Computed values

K3Na2NpO6 (space group C2/m) / r²SCAN / average Bader volume of K 18.5 Å³ / average Bader volume of Na 8.5 Å³ / average Bader volume of Np 13.3 Å³ / average Bader volume of O 16.6 Å³
S (space group Cmme) / r2SCAN+D3(BJ) / lowest ω_opt(Γ) (< 0 if imaginary) 65.56 cm⁻¹
Tm5Bi3 (space group Pnma) / r2SCAN+rVV10 / density of electronic states at εF 0.65 per eV per atom
Cd4BeSe5 (space group I-4) / r2SCAN+rVV10 / ρ 5.54 g/cm^3 / decomposition energy (negative if stable) 15 meV per atom / crystal binding energy relative to isolated atoms 3.03 eV/atom
2H delafossite silver aluminate, As_Al, 12.5% As doping / r2SCANh / computed largest Eg near the Fermi energy 1.029 eV / computed gap between the highest occupied and lowest unoccupied levels 1.029 eV; vs experiment: undoped AgAlO2 (orthorhombic β, Pna21): band gap = 2.95 eV
CsMg4PAs2 (space group P4/mmm) / MACE-MPA-0 (machine-learned potential) / compression modulus 21 GPa
Al4S4TeSe (space group Cm), biaxially strained by -4.5% in the (100) plane / r2SCAN+D3(BJ) / lowest ω_opt(Γ) (< 0 if imaginary) 39.82 cm⁻¹
PbHgS2 (space group P3m1), at 2 GPa / SCAN (remark: doubtful) / effective mass of electrons 0.36 m₀
Zn2HfO4 (space group C2/m) / r2SCAN+rVV10 / computed Eg 3.3 eV
Ca3SeS2 (space group P-3m1), (10-10)-oriented surface, top layer Ca (out of CaS), then S (out of CaS) and CaSe, from the bulk band edges / HSE06 / surface electron affinity 0.2 eV
Ba2YO3F (space group P4/nmm) / SOGGA / mean atomic volume 18 Å³/atom
Ag5Zn4 (space group I4/mmm) / r²SCAN / ΔEf 0.0 eV/atom
HfTi2Fe3 (space group P4/mmm) / r²SCAN / net magnetic moment μ 0.0 μ_B/atom
CuSbS3 (space group R-3), T = 300 K / r2SCAN+rVV10 / median heat-carrier speed in the least thermally conductive direction 1.6 km s⁻¹ / κ-weighted median phonon lifetime for transport along the least conductive direction 50 ps
FeSi4As4 (space group P1), O_As, at (0.76, 0.66, 0.57), Wyckoff 1a / r2SCAN with HSE06 band edges / E_ZPL (hole capture, initial charge 0) 1.30 eV / relaxation energy for hole capture in charge state 0 0.16 eV / mean phonon energy of the q → q + 1 hole-capture transition with q = 0 37 meV / lower limit on the Huang–Rhys factor for hole capture by a center of charge 0 4.3 / classical barrier for nonradiative hole capture in charge state 0 2.03 eV / emission peak energy for radiative hole capture in charge state 0 1.14 eV
Ti5Ga3 (space group I4/mcm) / r²SCAN / ρ 5.65 g/cm^3 / decomposition energy (negative if stable) 52 meV per atom / crystal binding energy relative to isolated atoms 4.45 eV/atom / total density of states (TDOS) at EF 0.62 per eV per atom